Formula  Space group  Functional  Electrons per atom (filled shells, In 5s)  Band centre from the Fermi level (filled shells, In 5s) [eV]  Electrons per atom (filled shells, In 5p)  Band centre from the Fermi level (filled shells, In 5p) [eV]  Electrons per atom (filled shells, Ge 4s)  Band centre from the Fermi level (filled shells, Ge 4s) [eV]
Ca4InGe3  Pmm2  r2SCAN  1.4  -5.52  2.9  -1.90  1.6  -8.40